First-principles data

Calculations on strontium zirconium selenide (space group Pnma, No. 62) with HSE06+D3 yield a calculated minimum vertical gap between the valence and conduction bands of 0.61 eV, a mass density of 5.65 g/cc and an energy above the lowest-energy combination of other phases of -14 meV per atom.
Calculations on a Rh(111)/rock salt-structured KCl(001) stack with r2SCAN+rVV10 with HSE06 band edges yield an electron injection barrier of 2.86 eV.
Calculations on a (101) slab of InAsS₃ (space group Pnma, No. 62) (top layer As, then S and S, from the bulk band edges) with r2SCAN+rVV10 yield a surface electron affinity of 4.38 eV.
With r2SCAN+U+rVV10, we obtain for MoSeBr₃ (space group P2/c, No. 13) a mean Mo Bader volume of 14.0 Å3, a mean Se Bader volume of 26.9 Å3 and a mean Br Bader volume of 32.7 Å3.